r2SCAN predicts that Sc2Pd4GeSi in Amm2, #38 has a nearest-neighbour Pd–Si distance of 2.47 Å, a nearest-neighbour Pd–Ge distance of 2.51 Å, a nearest-neighbour Sc–Ge distance of 2.81 Å and a nearest-neighbour Sc–Si distance of 2.81 Å.
r2SCAN gives lanthanum scandium phosphide (La3ScP5) in P6_3/mcm, #193 a nearest-neighbour Sc–P distance of 2.65 Å, a minimum P–P interatomic distance of 2.95 Å and a nearest-neighbour La–P distance of 2.96 Å.
r2SCAN gives the La-Rh-Cu-Zn compound LaRhCuZn in R3m, #160 a nearest-neighbour Rh–Zn distance of 2.52 Å, a nearest-neighbour Cu–Zn distance of 2.54 Å and a nearest-neighbour La–Cu distance of 2.90 Å.
r2SCAN predicts that zirconium antimonide (Zr4Sb3) in I-43d, #220 has a nearest-neighbour Zr–Sb distance of 2.94 Å.
r²SCAN+rVV10 predicts that K3GdI6 in C2 has a nearest-neighbour Gd–I distance of 3.07 Å and a nearest-neighbour K–I distance of 3.44 Å.
r2SCAN predicts that the Ba-Mg-Rh-In compound BaMg2RhIn in P4/mmm, #123 has a nearest-neighbour Mg–Rh distance of 2.55 Å, a nearest-neighbour Rh–In distance of 2.59 Å and a nearest-neighbour Ba–In distance of 3.61 Å.
r²SCAN+rVV10 predicts that the Rb-Hg-Bi compound Rb2Hg2Bi in Immm, #71 has a minimum Hg–Hg interatomic distance of 3.12 Å, a nearest-neighbour Hg–Bi distance of 3.18 Å and a nearest-neighbour Rb–Hg distance of 3.59 Å.
r²SCAN+rVV10 predicts that C10H14Cu2N4O8 in P-1, #2 has a nearest-neighbour O–H distance of 0.97 Å, a nearest-neighbour N–H distance of 1.03 Å, a nearest-neighbour C–H distance of 1.08 Å, a nearest-neighbour C–O distance of 1.26 Å, a nearest-neighbour C–N distance of 1.31 Å and a minimum C–C interatomic distance of 1.39 Å.
r²SCAN+rVV10 predicts that Ba3BPS7 in Pnma, #62 has a nearest-neighbour B–S distance of 1.82 Å, a nearest-neighbour P–S distance of 2.04 Å and a nearest-neighbour Ba–S distance of 3.07 Å.
r2SCAN predicts that the V-Mo-Ru compound V6MoRu in Amm2, #38 has a nearest-neighbour V–Ru distance of 2.52 Å, a nearest-neighbour V–Mo distance of 2.53 Å and a minimum V–V interatomic distance of 2.53 Å.
r2SCAN gives yttrium zinc telluride (Y4ZnTe) in Pnma, #62 a nearest-neighbour Y–Zn distance of 2.96 Å and a nearest-neighbour Y–Te distance of 3.20 Å.
r2SCAN gives LiSi2O2(AsO4) in C2/c a nearest-neighbour Si–O distance of 1.61 Å, a nearest-neighbour As–O distance of 1.82 Å and a nearest-neighbour Li–O distance of 1.98 Å.
r2SCAN predicts that the Sr-Ga compound Sr3Ga4 in Cmcm, #63 has a minimum Ga–Ga interatomic distance of 2.72 Å and a nearest-neighbour Sr–Ga distance of 3.27 Å.
r2SCAN predicts that barium gold fluoride (Ba2AuF6) in Cmce, #64 has a nearest-neighbour Au–F distance of 2.07 Å and a nearest-neighbour Ba–F distance of 2.62 Å.
r²SCAN+U gives rubidium nickel iron fluoride (RbNiFeF6) in P312, #149 a nearest-neighbour Fe–F distance of 1.95 Å, a nearest-neighbour Ni–F distance of 2.01 Å and a nearest-neighbour Rb–F distance of 2.80 Å.
r2SCAN gives the Re-Rh-Pt compound Re6RhPt in P-6m2, #187 a minimum Re–Re interatomic distance of 2.65 Å, a nearest-neighbour Re–Rh distance of 2.75 Å and a nearest-neighbour Re–Pt distance of 2.76 Å.